Crystal & Space group & Method & Result \\
\hline
NbIr2 & I41/amd & r2SCAN & volume of the unit cell 365.8 Å³; number of formula units Z 8 \\
Cr$_2$CoB$_2$ (chromium cobalt boride) & Immm & r2SCAN & volume of the unit cell (Z = 2) 88.10 Å³; volume per atom 8.810 Å³ \\
Mg$_4$CdZnO$_6$ (magnesium cadmium zinc oxide) & P$\bar{3}$m1 & HSE06 & volume of the unit cell 119.9 Å³; number of atoms in the cell 12 \\
InSb$_3$Te$_6$ & Cm & rev-vdW-DF2 & volume of the unit cell 645.9 Å³; number of atoms in the cell 20 \\